Calculated properties

When cubic Laves phase SrPd2 is calculated with r²SCAN, the formation energy from the elements is -0.66 eV per atom.

We ran GGA-PBE on TlSbS2 in C2/c and found that its electron band mass is 0.69 m0.

When AgNbS2 in P63/mmc is calculated with r²SCAN+rVV10, the volumetric mass density is 6.31 g cm⁻³, the decomposition energy ΔEd (compound minus competing phases) is 71 meV per atom and the cohesive energy of the solid is 4.90 eV per atom.

When Sn2Te3I4 in P-3m1 is calculated with HSE, the calculated minimum vertical gap between the valence and conduction bands is 1.13 eV.

We ran r²SCAN on TaVNbCN2 in Amm2 ((010)-plane biaxial strain: -3%) and found that its mean atomic volume is 10.5 Å^3/atom.

When GdAl2 in Fd-3m is calculated with r²SCAN, the volumetric mass density is 5.72 g cm⁻³, the decomposition energy ΔEd (compound minus competing phases) is -120 meV per atom, the cohesive energy of the solid is 4.30 eV per atom and the DOS at the Fermi level is 0.34 per eV per atom. Measurements on GdAl2 (Fd-3m) find a density of 5.689 g/cm³ (X-ray density).

When PbCdSe2 in R-3m is calculated with r²SCAN+rVV10, the volumetric mass density is 7.73 g cm⁻³, the decomposition energy ΔEd (compound minus competing phases) is 36 meV per atom and the cohesive energy of the solid is 3.12 eV per atom.

We ran VASP (PBE+U) on the Ba–O complex in 4-nm-thick Al1Ga18In17N36 and found that its energy level above the valence-band maximum (VBM) is 0.5976 eV and its electron capture barrier height is 0.347 eV.

When Cs2RbCl3 in P-3m1 is calculated with an optimally tuned hybrid with spin-orbit coupling, the calculated VBM–CBM gap is 8.61 eV.

We ran optB88-vdW on a freestanding sheet of MoReS4 in Cm (3L) and found that its cleaving energy is 0.50 J/m².

We ran r²SCAN+rVV10 on AgSb2Se3Br in P2_1/m and found that its volumetric mass density is 5.99 g cm⁻³ and its cohesive energy of the solid is 2.94 eV per atom.

We ran r²SCAN on MgCd(SCN)4 in P2_1 and found that its r2SCAN high-frequency relative permittivity is 2.29.

When LiMn2S4 in Fd-3m is calculated with r²SCAN, the calculated VBM–CBM gap is 0.00 eV.

When WC-type OsB is calculated with PBEsol with the coupling to phonons, the electronic heat capacity coefficient γel is 1.72 mJ/(mol K²).

We ran HSE on KThNbO5 in P4/nmm and found that its calculated VBM–CBM gap is 5.78 eV.

We ran r²SCAN on TaMnB3 in Cmcm and found that its formation energy from the elements is -0.63 eV per atom.